compound, space group, theory, result
In5Ga3, C2/m, DFT (PBEsol), cell volume 366.2 Å³; number of atoms in the cell 16
monoclinic NbK₂Br₄F₂, "C2/m, No. 12", r2SCAN+rVV10, volume of the conventional unit cell 482.9 Å³; number of atoms in the cell 18; volume per atom 26.83 Å³